Calculations on Sr2Pd2Ag (space group #15) with DFT-PBEsol yield a unit-cell volume (Z = 4) of 470.7 Å³ and a volume per atom of 23.53 Å³.

With DFT-PBEsol, we obtain for Cd2BiPO6 (space group #36) a unit cell volume of 534.7 Å³, a number of atoms in the cell of 40 and a volume per atom of 13.37 Å³.

Calculations on CoAgAl2 (space group P4/mmm) with DFT-PBEsol yield a unit cell volume of 54.46 Å³, a number of formula units Z of 1 and a volume per atom of 13.62 Å³.

Calculations on RbK3I4 (space group Pm-3m) with DFT-PBE yield a cell volume V of 385.6 Å³ and a number of formula units Z of 1.